Ba2Si3O8 (space group P21) by r2SCAN => m*_DOS (electrons) 0.47 m_e, effective density of states for electrons at T = 300 K 8.2e+18 cm⁻³, CB1–CB2 separation 0.84 eV, effective mass of holes 36 m_e, m_dh* 10 m_e, effective density of states in the valence band at 300 K 8.2e+20 cm⁻³
Na2CrBr4 (space group C2/m) by r2SCAN+U+rVV10 => m*_DOS (electrons) 4.6 m_e, effective density of states for electrons at T = 300 K 2.5e+20 cm⁻³, energy offset of the next same-spin conduction band 2.11 eV, effective mass of holes 7.3 m_e, m_dh* 6.3 m_e, effective density of states in the valence band at 300 K 4e+20 cm⁻³
CaSc2TiO6 (space group R3) by r2SCAN => m*_DOS (electrons) 23 m_e, effective density of states for electrons at T = 300 K 2.8e+21 cm⁻³, CB1–CB2 separation 0.01 eV, effective mass of holes 3.0 m_e, m_dh* 7.4 m_e, effective density of states in the valence band at 300 K 5e+20 cm⁻³
NaTl2PaTe4 (space group P2/m) by r2SCAN+rVV10 => m*_DOS (electrons) 8.0 m_e, effective density of states for electrons at T = 300 K 5.7e+20 cm⁻³, CB1–CB2 separation 0.04 eV, effective mass of holes 0.74 m_e, m_dh* 0.86 m_e, effective density of states in the valence band at 300 K 2e+19 cm⁻³
Cu2HfS3 (space group P2_1/m) by r2SCAN => m*_DOS (electrons) 2.6 m_e, effective density of states for electrons at T = 300 K 1.1e+20 cm⁻³, CB1–CB2 separation 0.22 eV, effective mass of holes 0.69 m_e, m_dh* 0.90 m_e, effective density of states in the valence band at 300 K 2.2e+19 cm⁻³
BaZn2As2 (space group P-3m1) by r2SCAN => m*_DOS (electrons) 0.39 m_e, effective density of states for electrons at T = 300 K 6.1e+18 cm⁻³, CB1–CB2 separation 0.50 eV, effective mass of holes 0.35 m_e, m_dh* 0.71 m_e, effective density of states in the valence band at 300 K 1.5e+19 cm⁻³
TlAlF4 (space group P4/mmm) by r2SCAN => m*_DOS (electrons) 1.3 m_e, effective density of states for electrons at T = 300 K 3.5e+19 cm⁻³, CB1–CB2 separation 2.34 eV, effective mass of holes 1.4 m_e, m_dh* 3.3 m_e, effective density of states in the valence band at 300 K 1.5e+20 cm⁻³
Ti3SeBr4Cl3 (space group P3) by r2SCAN+U+rVV10 => m*_DOS (electrons) 7.4 m_e, effective density of states for electrons at T = 300 K 5e+20 cm⁻³, energy offset of the next same-spin conduction band 0.00 eV, energy separation to the opposite-spin conduction band minimum 0.46 eV, effective mass of holes 7.1 m_e, m_dh* 6.4 m_e
La2CuTiSe5 (space group Cmc2_1) by r2SCAN => m*_DOS (electrons) 1.7 m_e, effective density of states for electrons at T = 300 K 5.6e+19 cm⁻³, energy offset of the next same-spin conduction band 0.00 eV, effective mass of holes 3.8 m_e, m_dh* 6.6 m_e, effective density of states in the valence band at 300 K 4.3e+20 cm⁻³
CaMnSn2Br8 (space group P2/m) by r2SCAN+U+rVV10 => m*_DOS (electrons) 2.0 m_e, effective density of states for electrons at T = 300 K 6.8e+19 cm⁻³, energy offset of the next same-spin conduction band 0.13 eV, effective mass of holes 1.0 m_e, m_dh* 1.9 m_e, effective density of states in the valence band at 300 K 6.5e+19 cm⁻³
CaSi(BO3)2 (space group R-3) by r2SCAN => m*_DOS (electrons) 2.2 m_e, effective density of states for electrons at T = 300 K 8e+19 cm⁻³, CB1–CB2 separation 0.79 eV, effective mass of holes 4.1 m_e, m_dh* 15 m_e, effective density of states in the valence band at 300 K 1.5e+21 cm⁻³
Ag(O2)F (space group C222_1) by r2SCAN => m*_DOS (electrons) 9.8 m_e, effective density of states for electrons at T = 300 K 7.7e+20 cm⁻³, energy offset of the next same-spin conduction band 0.18 eV, effective mass of holes 6.1 m_e, m_dh* 16 m_e, effective density of states in the valence band at 300 K 1.6e+21 cm⁻³
K2LuIO6 (space group Fm-3m) by r2SCAN => m*_DOS (electrons) 0.42 m_e, effective density of states for electrons at T = 300 K 6.7e+18 cm⁻³, CB1–CB2 separation 3.76 eV, effective mass of holes 2.9 m_e, m_dh* 9.8 m_e, effective density of states in the valence band at 300 K 7.7e+20 cm⁻³
Ba2SrMoO6 (space group I4/m) by r2SCAN => m*_DOS (electrons) 1.7 m_e, effective density of states for electrons at T = 300 K 5.7e+19 cm⁻³, CB1–CB2 separation 0.70 eV, effective mass of holes 5.0 m_e, m_dh* 14 m_e, effective density of states in the valence band at 300 K 1.3e+21 cm⁻³
Tl3PmSb2S6 (space group C2/m) by r2SCAN+rVV10 => m*_DOS (electrons) 0.25 m_e, effective density of states for electrons at T = 300 K 3.1e+18 cm⁻³, CB1–CB2 separation 0.95 eV, effective mass of holes 0.99 m_e, m_dh* 2.5 m_e, effective density of states in the valence band at 300 K 1e+20 cm⁻³
ZnTeF6 (space group R-3) by r2SCAN => m*_DOS (electrons) 2.4 m_e, effective density of states for electrons at T = 300 K 9.6e+19 cm⁻³, CB1–CB2 separation 0.99 eV, effective mass of holes 1.5 m_e, m_dh* 4.0 m_e, effective density of states in the valence band at 300 K 2e+20 cm⁻³
ZrP2O6F2 (space group P-3m1) by r2SCAN+rVV10 => m*_DOS (electrons) 1.8 m_e, effective density of states for electrons at T = 300 K 5.8e+19 cm⁻³, CB1–CB2 separation 0.41 eV, effective mass of holes 2.4 m_e, m_dh* 3.7 m_e, effective density of states in the valence band at 300 K 1.8e+20 cm⁻³
Rb2CoS2 (space group Ibam) by r2SCAN+rVV10 => m*_DOS (electrons) 15 m_e, effective density of states for electrons at T = 300 K 1.4e+21 cm⁻³, energy offset of the next same-spin conduction band 0.05 eV, effective mass of holes 3.8 m_e, m_dh* 12 m_e, effective density of states in the valence band at 300 K 1.1e+21 cm⁻³
HgC4N2H4Cl2 (space group Imma) by r2SCAN+rVV10 => m*_DOS (electrons) 5.5 m_e, effective density of states for electrons at T = 300 K 3.2e+20 cm⁻³, CB1–CB2 separation 0.49 eV, effective mass of holes 1.9 m_e, m_dh* 4.8 m_e, effective density of states in the valence band at 300 K 2.6e+20 cm⁻³
SbO(AsO4) (space group P2_12_12_1) by r2SCAN => m*_DOS (electrons) 0.43 m_e, effective density of states for electrons at T = 300 K 7e+18 cm⁻³, CB1–CB2 separation 1.71 eV, effective mass of holes 7.5 m_e, m_dh* 13 m_e, effective density of states in the valence band at 300 K 1.2e+21 cm⁻³
Na3Tl3CaBr8 (space group R-3m) by r2SCAN+rVV10 => m*_DOS (electrons) 0.56 m_e, effective density of states for electrons at T = 300 K 1.1e+19 cm⁻³, CB1–CB2 separation 0.61 eV, effective mass of holes 0.85 m_e, m_dh* 1.2 m_e, effective density of states in the valence band at 300 K 3.2e+19 cm⁻³
AgNi2IO6 (space group R3) by r2SCAN+U => m*_DOS (electrons) 0.37 m_e, effective density of states for electrons at T = 300 K 5.8e+18 cm⁻³, energy offset of the next same-spin conduction band 1.92 eV, energy separation to the opposite-spin conduction band minimum 0.00 eV, effective mass of holes 7.5 m_e, m_dh* 14 m_e
C6H14Cl2FeNO5 (space group P-1) by r2SCAN+rVV10 => m*_DOS (electrons) 25 m_e, effective density of states for electrons at T = 300 K 3.2e+21 cm⁻³, energy offset of the next same-spin conduction band 0.06 eV, m_dh* 14 m_e, effective density of states in the valence band at 300 K 1.4e+21 cm⁻³, energy offset ΔE to the next same-spin valence band 0.33 eV
BaHo2S4 (space group Pnma) by r2SCAN+rVV10 => m*_DOS (electrons) 0.55 m_e, effective density of states for electrons at T = 300 K 1e+19 cm⁻³, CB1–CB2 separation 0.31 eV, effective mass of holes 0.98 m_e, m_dh* 1.4 m_e, effective density of states in the valence band at 300 K 4e+19 cm⁻³
cubic spinel cobalt ferrite by r2SCAN+U => m*_DOS (electrons) 1.5 m_e, effective density of states for electrons at T = 300 K 4.6e+19 cm⁻³, energy offset of the next same-spin conduction band 0.00 eV, energy separation to the opposite-spin conduction band minimum 2.23 eV, effective mass of holes 1.8 m_e, m_dh* 2.3 m_e
Cd2TiO4 (space group Fd-3m) by r2SCAN => m*_DOS (electrons) 0.65 m_e, effective density of states for electrons at T = 300 K 1.3e+19 cm⁻³, CB1–CB2 separation 1.24 eV, effective mass of holes 1.7 m_e, m_dh* 3.3 m_e, effective density of states in the valence band at 300 K 1.5e+20 cm⁻³
Fe2PtCl8 (space group C2/m) by r2SCAN+U+rVV10 => m*_DOS (electrons) 24 m_e, effective density of states for electrons at T = 300 K 2.9e+21 cm⁻³, energy offset of the next same-spin conduction band 0.00 eV, effective mass of holes 9.0 m_e, m_dh* 12 m_e, effective density of states in the valence band at 300 K 1e+21 cm⁻³
Tl3NpSb2Te6 (space group C2/m) by r2SCAN+rVV10 => m*_DOS (electrons) 0.28 m_e, effective density of states for electrons at T = 300 K 3.7e+18 cm⁻³, energy offset of the next same-spin conduction band 0.27 eV, effective mass of holes 0.85 m_e, m_dh* 1.3 m_e, effective density of states in the valence band at 300 K 3.7e+19 cm⁻³
C15H17FN2O5 (space group P21) by r2SCAN+rVV10 => m*_DOS (electrons) 7.8 m_e, effective density of states for electrons at T = 300 K 5.5e+20 cm⁻³, CB1–CB2 separation 0.00 eV, effective mass of holes 9.3 m_e, m_dh* 6.7 m_e, effective density of states in the valence band at 300 K 4.4e+20 cm⁻³
C14H14AgClN4O6 (space group C2/c) by r2SCAN+rVV10 => m*_DOS (electrons) 3.1 m_e, effective density of states for electrons at T = 300 K 1.4e+20 cm⁻³, CB1–CB2 separation 0.00 eV, effective mass of holes 40 m_e, m_dh* 16 m_e, effective density of states in the valence band at 300 K 1.6e+21 cm⁻³
Cs3Ho3NpS8 (space group R-3m) by r2SCAN+rVV10 => m*_DOS (electrons) 5.4 m_e, effective density of states for electrons at T = 300 K 3.2e+20 cm⁻³, energy offset of the next same-spin conduction band 0.01 eV, energy separation to the opposite-spin conduction band minimum 0.73 eV, effective mass of holes 2.3 m_e, m_dh* 1.5 m_e
KCd2RhF8 (space group P2/m) by r2SCAN => m*_DOS (electrons) 1.9 m_e, effective density of states for electrons at T = 300 K 6.8e+19 cm⁻³, CB1–CB2 separation 0.61 eV, effective mass of holes 19 m_e, m_dh* 17 m_e, effective density of states in the valence band at 300 K 1.8e+21 cm⁻³